compound & space group & method & remark & result \\
\hline
GaVZn2 & P4/mmm & r²SCAN & - & volume of the conventional unit cell 55.52 Å³; number of atoms in the cell 4 \\
HfN4Nb2Ti & P2/m & GGA-PBEsol & - & unit cell volume (8 atoms) 83.44 Å³ \\
BrPSn & P3m1 & r²SCAN+rVV10 & - & volume of the conventional unit cell (Z = 1) 80.59 Å³; volume per atom 26.86 Å³ \\
NaCl-type lanthanum phosphide & - & r²SCAN+rVV10 & - & cell volume V (Z = 4) 221.4 Å³ \\
BIBO (BiBO) & - & r²SCAN & - & unit cell volume (Z = 2) 227.4 Å³; volume per atom 11.37 Å³ \\
Pb5SSe2Te2 & Imm2 & r²SCAN & - & unit cell volume 622.7 Å³; number of atoms in the cell 20 \\
Pd3BiTe & R3 & r²SCAN & - & volume of the conventional unit cell (hexagonal axes) 329.7 Å³; number of atoms in the cell 15; volume per atom 21.98 Å³ \\
FeLiO6Pb2 & R3 & MS-B86bl & doubtful: the cell isn't fully relaxed & unit-cell volume (hexagonal axes, Z = 3) 357.9 Å³; volume per atom 11.93 Å³ \\
InIrSc2 & Fm-3m & GGA-PBE & - & unit cell volume 309.9 Å³; number of formula units Z 4; volume per atom 19.37 Å³ \\
BiMg2SbSr & Cmcm & HSE & - & unit cell volume 602.9 Å³; number of formula units Z 4 \\
HfRu3Zr2 & P4/mmm & GGA-PBEsol & - & conventional cell volume 100.5 Å³; number of atoms in the cell 6 \\
Ti3Cd2 & I4/mmm & r²SCAN+rVV10 & - & unit-cell volume 182.3 Å³; number of formula units Z 2 \\
Cs2K2O4Ti & I-42m & r²SCAN+rVV10 & - & unit cell volume 461.0 Å³; number of atoms in the cell 18; volume per atom 25.61 Å³ \\
PtSbSi & Pbca & r²SCAN & - & unit cell volume (24 atoms) 468.2 Å³ \\
Mo2TaZr & Fm-3m & SCAN+rVV10 & - & unit-cell volume 275.5 Å³; number of atoms in the cell 16 \\
In4N3P & Cm & r²SCAN & - & unit cell volume (Z = 4) 570.8 Å³ \\
AuPt3Zn2 & P4/mmm & r²SCAN & - & unit cell volume (6 atoms) 89.34 Å³ \\
barium nickel tantalate (Ba3NiTa2O9) & P-3m1 & HSEsol & - & unit cell volume 197.4 Å³; number of atoms in the cell 15; volume per atom 13.16 Å³ \\
Rb2S2SeSi & C2/m & r²SCAN+rVV10 & - & conventional cell volume (24 atoms) 723.1 Å³ \\
GaAl3P2Sb2 & Cm & r²SCAN & - & unit-cell volume (16 atoms) 392.3 Å³ \\
CO2Zr6 & P-31m & PET-MAD-S 1.6 (machine-learned potential) & - & unit cell volume 146.1 Å³; number of atoms in the cell 9 \\
defect chalcopyrite CdAl2S4 & I-4 & GGA-PBE & - & conventional cell volume 325.6 Å³; number of atoms in the cell 14; volume per atom 23.26 Å³ \\
BrPTi & P3m1 & r²SCAN+D3(BJ) & - & cell volume V 65.52 Å³; number of formula units Z 1 \\
RuPd5GeSi2 & Amm2 & PET-OMAD-S (machine-learned potential) & - & unit cell volume 255.0 Å³; number of formula units Z 2 \\
Ag4BaMgZn2 & R-3m & r²SCAN & - & unit cell volume (hexagonal axes, Z = 3) 516.5 Å³; volume per atom 21.52 Å³ \\
B3CDyLaRu6 & P-6m2 & r²SCAN+D3(BJ)-ATM & - & unit cell volume (Z = 1) 156.5 Å³ \\
silicon carbide (SiC) & Cm & GFN1-xTB (tight binding) & - & volume of the conventional unit cell 275.9 Å³; number of formula units Z 12 \\
Li5TaZn4 & P4/mmm & r²SCAN+rVV10 & - & volume of the conventional unit cell (Z = 1) 150.3 Å³ \\
Te8TiW & P422 & SevenNet-0 (machine-learned potential) & - & unit-cell volume (10 atoms) 298.4 Å³ \\
Ba2FN & R-3m & DFT-LDA & - & cell volume (hexagonal axes, Z = 3) 259.0 Å³; volume per atom 21.59 Å³ \\
Sn2O & P-3m1 & r²SCAN & - & volume of the unit cell 59.00 Å³; number of atoms in the cell 3 \\
AlCMn2 & P6_3/mmc & r²SCAN & - & unit cell volume 90.32 Å³; number of atoms in the cell 8; volume per atom 11.29 Å³ \\